martensitic NbCo₂Sn, neutral vacant Co site (Va(Co)) (site 1 of 2), vs. pure elements, 32 atoms/cell by PBEsol → energy of formation 0.25 eV